With revPBE, we obtain for C15 GdRh₂ a cell volume (24 atoms) of 441.8 Å³.